DFT results

Compound, Space group, Functional, "Unit cell volume (hexagonal axes, 30 atoms) [Å³]"
In4AlP5, R3m, DFT (PBEsol), 730.6